Simulation summary

hybrid DFT (HSE06) run on WV2MoO10 (space group P-4) (remark: another spin order may be lower) finished: magnetic moment = 2.00 μB per formula unit
r2SCAN+rVV10 run on Ti2ZrMoSe8 (space group C2/m) (remark: another spin order may be lower) finished: magnetic moment = 2.14 μB per formula unit
DFT (r2SCAN) run on TiZr2Ge (space group R-3m) (remark: not the ground state) finished: magnetic moment = 0.00 μB per formula unit
DFT (r2SCAN) run on RbOH (space group I4/m) finished: magnetic moment = 0.00 μB per formula unit
hybrid DFT (HSE06) run on AuFeOS (space group Cmme) finished: magnetic moment = 0.00 μB per formula unit
r2SCAN+rVV10 run on AgOs2F12 (space group P-1) finished: magnetic moment = 5.00 μB per formula unit
DFT (r2SCAN) run on Zr3Te (space group I-4) finished: magnetic moment = 0.00 μB per formula unit
r2SCAN+rVV10 run on TlCeCdTe3 (space group Cmcm) finished: magnetic moment = 0.00 μB per formula unit
OFR2 run on RuIr2Co2 (space group P-3m1) (remark: other calculations of this phase find no net moment) finished: magnetic moment = 3.44 μB per formula unit
DFT (r2SCAN) run on LiPtPb (space group P63/mmc) finished: magnetic moment = 0.00 μB per formula unit
DFT (r2SCAN) run on Ti2NbN3 (space group P4/nmm) finished: magnetic moment = 0.00 μB per formula unit
DFT (r2SCAN) run on PaVO5 (space group C2/c) finished: magnetic moment = 0.00 μB per formula unit
rVV10 run on MnPSe4 (space group P-1) (remark: another spin order may be lower) finished: magnetic moment = 2.20 μB per formula unit
r2SCAN+rVV10 run on Ba2NbSbO6 (space group R3) finished: magnetic moment = 0.00 μB per formula unit
DFT (r2SCAN) run on SrAgSF (space group P4/nmm) finished: magnetic moment = 0.00 μB per formula unit
DFT (r2SCAN) run on Rb6K2Na3InAl4F24 (space group R3m) finished: magnetic moment = 0.00 μB per formula unit